{"formula": "Fe₂Co₃In", "sg": "No. 164", "xc": "DFT (r2SCAN)", "K0 [GPa]": 175}
{"formula": "GaAl6P2As5", "sg": "R3m", "xc": "PET-OMat-S (machine-learned potential)", "K0 [GPa]": 70}